DFT results

According to r²SCAN+U, with HSE06's ε∞, CaLaCrTiO6 in P21 has a highest phonon frequency at Γ with the non-analytical term correction of 783 cm^-1 and a 1/ε∞ − 1/ε_0 of 0.1829.
According to r²SCAN, with HSE06's ε∞, Ag5(HF2)2F8 in C2/m has a highest phonon frequency at Γ with the non-analytical term correction of 2285 cm^-1.
At the r²SCAN+U, with HSE06's ε∞ level, MnReF6 in R-3 shows a highest phonon frequency at Γ with the non-analytical term correction of 638 cm^-1 and a birefringence Δn at zero frequency of 0.13.